{"formula": "Ta2MoO6", "sg": "P4_2/mnm", "xc": "r2SCAN+U shifted to the HSE06 gap", "theoretical absorption onset energy minus bandgap [eV]": 0.45, "lowest photon energy with direct absorption coefficient α_dir ≥ 10 μm⁻¹ [eV]": 1.87, "maximum theoretical PV efficiency for a 0.5-micrometer-thick absorber (direct absorption only) [%]": 20.7}
{"formula": "BiSb3Te6", "sg": "R3m", "xc": "r2SCAN shifted to the HSE06 gap + SOC", "theoretical absorption onset energy minus bandgap [eV]": 0.09, "lowest photon energy with direct absorption coefficient α_dir ≥ 10 μm⁻¹ [eV]": 0.83, "absorption coefficient at 589 nm from direct transitions [per μm]": 110, "maximum theoretical PV efficiency for a 0.5-micrometer-thick absorber (direct absorption only) [%]": 1.7}
{"formula": "RbCrGeS3", "sg": "P2_1/m", "xc": "r2SCAN shifted to the HSE06 gap", "theoretical absorption onset energy minus bandgap [eV]": 0.24, "lowest photon energy with direct absorption coefficient α_dir ≥ 10 μm⁻¹ [eV]": 2.14, "absorption coefficient at 589 nm from direct transitions [per μm]": 8.9, "maximum theoretical PV efficiency for a 0.5-micrometer-thick absorber (direct absorption only) [%]": 25.0}
{"formula": "CsTlTiBr6", "sg": "P312", "xc": "r2SCAN+rVV10 shifted to the HSE06 gap", "theoretical absorption onset energy minus bandgap [eV]": 0.06, "lowest photon energy with direct absorption coefficient α_dir ≥ 10 μm⁻¹ [eV]": 2.45, "absorption coefficient at 589 nm from direct transitions [per μm]": 0.00, "maximum theoretical PV efficiency for a 0.5-micrometer-thick absorber (direct absorption only) [%]": 13.3}
{"formula": "Ba3P2Se8", "sg": "P2_1/c", "xc": "r2SCAN+rVV10 shifted to the HSE06 gap", "theoretical absorption onset energy minus bandgap [eV]": 0.54, "lowest photon energy with direct absorption coefficient α_dir ≥ 10 μm⁻¹ [eV]": 3.15, "absorption coefficient at 589 nm from direct transitions [per μm]": 0.016, "maximum theoretical PV efficiency for a 0.5-micrometer-thick absorber (direct absorption only) [%]": 10.3}
{"formula": "Bi2TeI", "sg": "R-3m", "xc": "r2SCAN+rVV10 shifted to the HSE06 gap", "theoretical absorption onset energy minus bandgap [eV]": 0.10, "lowest photon energy with direct absorption coefficient α_dir ≥ 10 μm⁻¹ [eV]": 0.89, "absorption coefficient at 589 nm from direct transitions [per μm]": 26, "maximum theoretical PV efficiency for a 0.5-micrometer-thick absorber (direct absorption only) [%]": 2.8}
{"formula": "CuCdVO4", "sg": "Cmcm", "xc": "r2SCAN shifted to the HSE06 gap", "theoretical absorption onset energy minus bandgap [eV]": 0.09, "lowest photon energy with direct absorption coefficient α_dir ≥ 10 μm⁻¹ [eV]": 2.61, "absorption coefficient at 589 nm from direct transitions [per μm]": 0.00, "maximum theoretical PV efficiency for a 0.5-micrometer-thick absorber (direct absorption only) [%]": 13.1}
{"formula": "NaBeN", "sg": "Cmce", "xc": "r2SCAN shifted to the HSE06 gap", "theoretical absorption onset energy minus bandgap [eV]": 0.26, "lowest photon energy with direct absorption coefficient α_dir ≥ 10 μm⁻¹ [eV]": 4.71, "absorption coefficient at 589 nm from direct transitions [per μm]": 0.00, "maximum theoretical PV efficiency for a 0.5-micrometer-thick absorber (direct absorption only) [%]": 9.0}
{"formula": "NaMgBi", "sg": "P4/nmm", "xc": "r2SCAN shifted to the HSE06 gap + SOC", "theoretical absorption onset energy minus bandgap [eV]": 0.27, "lowest photon energy with direct absorption coefficient α_dir ≥ 10 μm⁻¹ [eV]": 1.65, "absorption coefficient at 589 nm from direct transitions [per μm]": 18, "maximum theoretical PV efficiency for a 0.5-micrometer-thick absorber (direct absorption only) [%]": 1.1}
{"formula": "MgAm2(BO3)2", "sg": "C2/m", "xc": "r2SCAN shifted to the HSE06 gap", "theoretical absorption onset energy minus bandgap [eV]": 0.13, "lowest photon energy with direct absorption coefficient α_dir ≥ 10 μm⁻¹ [eV]": 2.42, "absorption coefficient at 589 nm from direct transitions [per μm]": 4.9, "maximum theoretical PV efficiency for a 0.5-micrometer-thick absorber (direct absorption only) [%]": 25.0}
{"formula": "AmZrF6", "sg": "Cmme", "xc": "r2SCAN shifted to the HSE06 gap", "theoretical absorption onset energy minus bandgap [eV]": 0.03, "lowest photon energy with direct absorption coefficient α_dir ≥ 10 μm⁻¹ [eV]": 2.28, "absorption coefficient at 589 nm from direct transitions [per μm]": 0.00, "maximum theoretical PV efficiency for a 0.5-micrometer-thick absorber (direct absorption only) [%]": 18.8}
{"formula": "Rb2YCu3F12", "sg": "C2", "xc": "r2SCAN shifted to the HSE06 gap", "theoretical absorption onset energy minus bandgap [eV]": 0.02, "lowest photon energy with direct absorption coefficient α_dir ≥ 10 μm⁻¹ [eV]": 1.74, "maximum theoretical PV efficiency for a 0.5-micrometer-thick absorber (direct absorption only) [%]": 26.8}
{"formula": "AgCuP2S6", "sg": "C2/c", "xc": "r2SCAN shifted to the HSE06 gap", "theoretical absorption onset energy minus bandgap [eV]": 0.05, "lowest photon energy with direct absorption coefficient α_dir ≥ 10 μm⁻¹ [eV]": 2.97, "absorption coefficient at 589 nm from direct transitions [per μm]": 0.00, "maximum theoretical PV efficiency for a 0.5-micrometer-thick absorber (direct absorption only) [%]": 8.5}
{"formula": "Tl2SrZrSe4", "sg": "P2/m", "xc": "r2SCAN shifted to the HSE06 gap + SOC", "theoretical absorption onset energy minus bandgap [eV]": 1.03, "lowest photon energy with direct absorption coefficient α_dir ≥ 10 μm⁻¹ [eV]": 2.07, "absorption coefficient at 589 nm from direct transitions [per μm]": 11, "maximum theoretical PV efficiency for a 0.5-micrometer-thick absorber (direct absorption only) [%]": 7.2}
{"formula": "Na4FeO3", "sg": "Cc", "xc": "r2SCAN+U shifted to the HSE06 gap", "theoretical absorption onset energy minus bandgap [eV]": 0.06, "lowest photon energy with direct absorption coefficient α_dir ≥ 10 μm⁻¹ [eV]": 3.87, "absorption coefficient at 589 nm from direct transitions [per μm]": 0.00, "maximum theoretical PV efficiency for a 0.5-micrometer-thick absorber (direct absorption only) [%]": 9.7}
{"formula": "NaCuHfSeS2", "sg": "Cmcm", "xc": "r2SCAN shifted to the HSE06 gap", "theoretical absorption onset energy minus bandgap [eV]": 0.05, "lowest photon energy with direct absorption coefficient α_dir ≥ 10 μm⁻¹ [eV]": 2.83, "absorption coefficient at 589 nm from direct transitions [per μm]": 2.0, "maximum theoretical PV efficiency for a 0.5-micrometer-thick absorber (direct absorption only) [%]": 26.7}
{"formula": "CsNaHgSe", "sg": "P4/nmm", "xc": "r2SCAN+rVV10 shifted to the HSE06 gap", "theoretical absorption onset energy minus bandgap [eV]": 0.59, "lowest photon energy with direct absorption coefficient α_dir ≥ 10 μm⁻¹ [eV]": 1.84, "absorption coefficient at 589 nm from direct transitions [per μm]": 11, "maximum theoretical PV efficiency for a 0.5-micrometer-thick absorber (direct absorption only) [%]": 7.0}
{"formula": "IrTe2Cl", "sg": "R3m", "xc": "r2SCAN shifted to the HSE06 gap + SOC", "theoretical absorption onset energy minus bandgap [eV]": 0.84, "lowest photon energy with direct absorption coefficient α_dir ≥ 10 μm⁻¹ [eV]": 1.87, "absorption coefficient at 589 nm from direct transitions [per μm]": 24, "maximum theoretical PV efficiency for a 0.5-micrometer-thick absorber (direct absorption only) [%]": 9.0}
{"formula": "Ba2MnSe3", "sg": "Cmcm", "xc": "r2SCAN+rVV10 shifted to the HSE06 gap", "theoretical absorption onset energy minus bandgap [eV]": 0.51, "lowest photon energy with direct absorption coefficient α_dir ≥ 10 μm⁻¹ [eV]": 3.19, "absorption coefficient at 589 nm from direct transitions [per μm]": 0.00, "maximum theoretical PV efficiency for a 0.5-micrometer-thick absorber (direct absorption only) [%]": 4.5}
{"formula": "CsNpVO6", "sg": "Imma", "xc": "r2SCAN shifted to the HSE06 gap", "theoretical absorption onset energy minus bandgap [eV]": 0.70, "lowest photon energy with direct absorption coefficient α_dir ≥ 10 μm⁻¹ [eV]": 2.93, "absorption coefficient at 589 nm from direct transitions [per μm]": 0.0064, "maximum theoretical PV efficiency for a 0.5-micrometer-thick absorber (direct absorption only) [%]": 9.3}
{"formula": "BiIn3S4", "sg": "Cc", "xc": "r2SCAN+rVV10 shifted to the HSE06 gap", "theoretical absorption onset energy minus bandgap [eV]": 0.15, "lowest photon energy with direct absorption coefficient α_dir ≥ 10 μm⁻¹ [eV]": 2.11, "absorption coefficient at 589 nm from direct transitions [per μm]": 9.9, "maximum theoretical PV efficiency for a 0.5-micrometer-thick absorber (direct absorption only) [%]": 28.2}
{"formula": "FeGeOS", "sg": "Pca2_1", "xc": "r2SCAN shifted to the HSE06 gap", "theoretical absorption onset energy minus bandgap [eV]": 0.17, "lowest photon energy with direct absorption coefficient α_dir ≥ 10 μm⁻¹ [eV]": 2.39, "absorption coefficient at 589 nm from direct transitions [per μm]": 0.00, "maximum theoretical PV efficiency for a 0.5-micrometer-thick absorber (direct absorption only) [%]": 14.6}
{"formula": "C32H30S2", "sg": "P-1", "xc": "r2SCAN+rVV10 shifted to the HSE06 gap", "theoretical absorption onset energy minus bandgap [eV]": 0.02, "lowest photon energy with direct absorption coefficient α_dir ≥ 10 μm⁻¹ [eV]": 2.84, "absorption coefficient at 589 nm from direct transitions [per μm]": 0.00, "maximum theoretical PV efficiency for a 0.5-micrometer-thick absorber (direct absorption only) [%]": 4.7}
{"formula": "Tl2S", "sg": "P31m", "xc": "r2SCAN+rVV10 shifted to the HSE06 gap", "theoretical absorption onset energy minus bandgap [eV]": 0.25, "lowest photon energy with direct absorption coefficient α_dir ≥ 10 μm⁻¹ [eV]": 1.69, "absorption coefficient at 589 nm from direct transitions [per μm]": 22, "maximum theoretical PV efficiency for a 0.5-micrometer-thick absorber (direct absorption only) [%]": 24.4}
{"formula": "K2TbTmTe4", "sg": "P2/m", "xc": "r2SCAN+rVV10 shifted to the HSE06 gap", "remark": "4f levels left out", "theoretical absorption onset energy minus bandgap [eV]": 0.98, "lowest photon energy with direct absorption coefficient α_dir ≥ 10 μm⁻¹ [eV]": 2.96, "absorption coefficient at 589 nm from direct transitions [per μm]": 0.038, "maximum theoretical PV efficiency for a 0.5-micrometer-thick absorber (direct absorption only) [%]": 5.4}
{"formula": "Eu6Mg7H26", "sg": "C2/m", "xc": "r2SCAN shifted to the HSE06 gap", "theoretical absorption onset energy minus bandgap [eV]": 0.14, "lowest photon energy with direct absorption coefficient α_dir ≥ 10 μm⁻¹ [eV]": 2.40, "absorption coefficient at 589 nm from direct transitions [per μm]": 0.023, "maximum theoretical PV efficiency for a 0.5-micrometer-thick absorber (direct absorption only) [%]": 17.2}
{"formula": "Sc2OBr3", "sg": "C2/m", "xc": "r2SCAN+rVV10 shifted to the HSE06 gap", "theoretical absorption onset energy minus bandgap [eV]": 0.27, "lowest photon energy with direct absorption coefficient α_dir ≥ 10 μm⁻¹ [eV]": 1.70, "maximum theoretical PV efficiency for a 0.5-micrometer-thick absorber (direct absorption only) [%]": 23.8}
{"formula": "Y2OSe2", "sg": "Ibam", "xc": "r2SCAN shifted to the HSE06 gap", "theoretical absorption onset energy minus bandgap [eV]": 1.42, "lowest photon energy with direct absorption coefficient α_dir ≥ 10 μm⁻¹ [eV]": 3.61, "absorption coefficient at 589 nm from direct transitions [per μm]": 0.056, "maximum theoretical PV efficiency for a 0.5-micrometer-thick absorber (direct absorption only) [%]": 4.4}
{"formula": "LiInNpCl6", "sg": "P-31c", "xc": "r2SCAN+rVV10 shifted to the HSE06 gap", "theoretical absorption onset energy minus bandgap [eV]": 0.20, "lowest photon energy with direct absorption coefficient α_dir ≥ 10 μm⁻¹ [eV]": 2.30, "absorption coefficient at 589 nm from direct transitions [per μm]": 0.00, "maximum theoretical PV efficiency for a 0.5-micrometer-thick absorber (direct absorption only) [%]": 14.9}
{"formula": "KMnP", "sg": "P4/nmm", "xc": "r2SCAN+rVV10 shifted to the HSE06 gap", "theoretical absorption onset energy minus bandgap [eV]": 0.03, "lowest photon energy with direct absorption coefficient α_dir ≥ 10 μm⁻¹ [eV]": 2.57, "absorption coefficient at 589 nm from direct transitions [per μm]": 0.00, "maximum theoretical PV efficiency for a 0.5-micrometer-thick absorber (direct absorption only) [%]": 19.1}
{"formula": "Cs2CoVS4", "sg": "Fddd", "xc": "r2SCAN+rVV10 shifted to the HSE06 gap", "theoretical absorption onset energy minus bandgap [eV]": 0.01, "lowest photon energy with direct absorption coefficient α_dir ≥ 10 μm⁻¹ [eV]": 1.89, "maximum theoretical PV efficiency for a 0.5-micrometer-thick absorber (direct absorption only) [%]": 28.7}
{"formula": "Ba2InF8", "sg": "C2/m", "xc": "r2SCAN shifted to the HSE06 gap", "theoretical absorption onset energy minus bandgap [eV]": 0.05, "lowest photon energy with direct absorption coefficient α_dir ≥ 10 μm⁻¹ [eV]": 2.12, "absorption coefficient at 589 nm from direct transitions [per μm]": 8.3, "maximum theoretical PV efficiency for a 0.5-micrometer-thick absorber (direct absorption only) [%]": 22.5}